WMo2 in P-3m1, trigonal
functional: EAM (force field)
unit cell volume (Z = 1): 47.40 Å³